Simulation summary

r²SCAN predicts that Ca2PdNbO6 (calcium palladium niobium oxide) (P21/m, monoclinic) has a heat capacity Cv at 50 K of 25 J/(mol K), a heat capacity Cv at 100 K of 81 J/(mol K), a heat capacity Cv at 200 K of 160 J/(mol K), a heat capacity Cv at 298 K of 198 J/(mol K), a heat capacity Cv at 600 K of 234 J/(mol K) and a heat capacity Cv at 1000 K of 244 J/(mol K).
r2SCAN+rVV10 predicts that MoO(P2O7) (C2/m) has a heat capacity Cv at 50 K of 24 J/(mol K), a heat capacity Cv at 100 K of 68 J/(mol K), a heat capacity Cv at 200 K of 134 J/(mol K), a heat capacity Cv at 298 K of 175 J/(mol K), a heat capacity Cv at 600 K of 233 J/(mol K) and a heat capacity Cv at 1000 K of 257 J/(mol K).
r2SCAN+U gives NaTl2MoF6 (sodium thallium molybdenum fluoride) (Fm-3m, cubic) a heat capacity Cv at 50 K of 96 J/(mol K), a heat capacity Cv at 100 K of 153 J/(mol K), a heat capacity Cv at 200 K of 204 J/(mol K), a heat capacity Cv at 298 K of 225 J/(mol K), a heat capacity Cv at 600 K of 242 J/(mol K) and a heat capacity Cv at 1000 K of 247 J/(mol K).
r²SCAN predicts that delafossite AgRhO2 (R-3m) has a heat capacity Cv at 50 K of 16.8 J/(mol K), a heat capacity Cv at 100 K of 34.0 J/(mol K), a heat capacity Cv at 200 K of 60.8 J/(mol K), a heat capacity Cv at 298 K of 76.4 J/(mol K), a heat capacity Cv at 600 K of 92.8 J/(mol K) and a heat capacity Cv at 1000 K of 97.2 J/(mol K).
r²SCAN predicts that YbCu4Al8 (I4/mmm) has a heat capacity Cv at 50 K of 57 J/(mol K), a heat capacity Cv at 100 K of 161 J/(mol K), a heat capacity Cv at 200 K of 261 J/(mol K), a heat capacity Cv at 298 K of 292 J/(mol K), a heat capacity Cv at 600 K of 316 J/(mol K) and a heat capacity Cv at 1000 K of 321 J/(mol K).
r2SCAN+rVV10 predicts that NbIrS4 (niobium iridium sulfide) (Pmn21, orthorhombic) has a heat capacity Cv at 50 K of 21.6 J/(mol K), a heat capacity Cv at 100 K of 60.6 J/(mol K), a heat capacity Cv at 200 K of 111.6 J/(mol K), a heat capacity Cv at 298 K of 130.2 J/(mol K), a heat capacity Cv at 600 K of 144.6 J/(mol K) and a heat capacity Cv at 1000 K of 147.6 J/(mol K).
r²SCAN gives LaTaN3 (Cm) a heat capacity Cv at 50 K of 19.0 J/(mol K), a heat capacity Cv at 100 K of 42.5 J/(mol K), a heat capacity Cv at 200 K of 75.5 J/(mol K), a heat capacity Cv at 298 K of 94.0 J/(mol K), a heat capacity Cv at 600 K of 115.0 J/(mol K) and a heat capacity Cv at 1000 K of 121.0 J/(mol K).
r²SCAN gives Sr2ZnS3 (strontium zinc sulfide) (Pnma, orthorhombic) a heat capacity Cv at 50 K of 43.2 J/(mol K), a heat capacity Cv at 100 K of 93.0 J/(mol K), a heat capacity Cv at 200 K of 130.2 J/(mol K), a heat capacity Cv at 298 K of 140.4 J/(mol K), a heat capacity Cv at 600 K of 147.0 J/(mol K) and a heat capacity Cv at 1000 K of 148.8 J/(mol K).
r²SCAN gives KCr3Se3 (potassium chromium selenide) (P63/m, hexagonal) a heat capacity Cv at 50 K of 56.0 J/(mol K), a heat capacity Cv at 100 K of 115.5 J/(mol K), a heat capacity Cv at 200 K of 154.7 J/(mol K), a heat capacity Cv at 298 K of 165.2 J/(mol K), a heat capacity Cv at 600 K of 172.2 J/(mol K) and a heat capacity Cv at 1000 K of 173.6 J/(mol K).
r²SCAN gives half-Heusler MgCuSn a heat capacity Cv at 50 K of 22.2 J/(mol K), a heat capacity Cv at 100 K of 49.2 J/(mol K), a heat capacity Cv at 200 K of 66.6 J/(mol K), a heat capacity Cv at 298 K of 70.8 J/(mol K), a heat capacity Cv at 600 K of 73.8 J/(mol K) and a heat capacity Cv at 1000 K of 74.4 J/(mol K).
r²SCAN gives bodieite (Bi2(SO4)(TeO3)2) a heat capacity Cv at 50 K of 82 J/(mol K), a heat capacity Cv at 100 K of 153 J/(mol K), a heat capacity Cv at 200 K of 232 J/(mol K), a heat capacity Cv at 298 K of 279 J/(mol K), a heat capacity Cv at 600 K of 339 J/(mol K) and a heat capacity Cv at 1000 K of 360 J/(mol K).
r²SCAN predicts that O6 Pd1 Te1 Zn1 (P-31c, trigonal) has a heat capacity Cv at 50 K of 21.6 J/(mol K), a heat capacity Cv at 100 K of 60.3 J/(mol K), a heat capacity Cv at 200 K of 123.3 J/(mol K), a heat capacity Cv at 298 K of 162.9 J/(mol K), a heat capacity Cv at 600 K of 205.2 J/(mol K) and a heat capacity Cv at 1000 K of 216.9 J/(mol K).